First-principles data

| Formula | Space group | Method | Elastic constant C11 [GPa] | Elastic constant C12 [GPa] | Elastic constant C13 [GPa] | Elastic constant C33 [GPa] | Elastic constant C44 [GPa] | Elastic constant C14 [GPa] |
|---|---|---|---|---|---|---|---|---|
| Ba8Pt3Cu | R-3m | r2SCAN+rVV10 | 32.0 | 12.4 | 8.6 | 16.4 | 3.9 | 1.6 |